| Formula | Symmetry | System | Functional | Result |
|---|---|---|---|---|
| GaCrWO6 | P4_2nm | - | r2SCAN + SOC | Cr orbital moment for magnetization along the c axis -0.028 Bohr magnetons; μ_orb of Cr (spins ∥ a) -0.031 Bohr magnetons |
| Ba2V2O5 | P4/mmm | - | r2SCAN+U | largest magnetic moment from the spin density integrated over an atomic sphere 1.42 Bohr magnetons |
| BaCa3Rh | P6_3/mmc | - | r2SCAN | minimum Ca–Rh interatomic distance 2.78 Å; minimum Ba–Ca interatomic distance 4.09 Å |
| GdY2Mg3ZnGa2 | Amm2 | - | r2SCAN | mean net atomic charge of Gd from Bader analysis 1.30 e; mean net atomic charge of Y from Bader analysis 1.51 e; mean net atomic charge of Mg from Bader analysis 1.32 e; mean net atomic charge of Zn from Bader analysis -3.03 e; mean net atomic charge of Ga from Bader analysis -2.62 e |
| NiO2 | P6_3mc | - | r2SCAN+D3(BJ) | lowest zone-center optical phonon frequency (negative if imaginary) 35.62 cm-1 |
| Li2FeRh3O8 | R-3m | - | r2SCAN+U | reflectivity at 450 nm 23 %; reflectivity at 550 nm 20 %; reflectivity at 633 nm 18 %; reflectivity at 650 nm 18 % |
| MgNiTi2O6 | R3 | at 300 K | r2SCAN+U | median heat-carrier MFP 63 nm; median group velocity of heat-carrying phonons 4.4 km/s; κ-weighted median phonon relaxation time 10 ps |
| Sc2Ni2Cu | Immm | - | linear response in r2SCAN | electron-phonon coupling strength from r²SCAN with any correction for spin-orbit interaction 0.30 |
| CaMg2Zn2Sn2 | R-3m | - | r2SCAN | average volume per atom 22 Å³/atom |
| C15H8F3NO2 | Cc | - | r2SCAN+rVV10 | minimum C–H interatomic distance 1.08 Å; minimum C–O interatomic distance 1.21 Å; minimum C–F interatomic distance 1.35 Å; NN C–C separation 1.38 Å; minimum C–N interatomic distance 1.40 Å |
| CrAlP | I4mm | - | r2SCAN | ⟨V_Bader⟩(Cr) 13.0 Å3; ⟨V_Bader⟩(Al) 6.2 Å3; ⟨V_Bader⟩(P) 17.4 Å3 |
| Co4NiCu | P3m1 | - | PBEsol | average DOS within approximately ±0.2 eV of the Fermi level 1.002 states/eV per atom; electron spin polarization in an energy window around E_F -67.97 %; maximum site-projected spin moment 1.623 Bohr magnetons |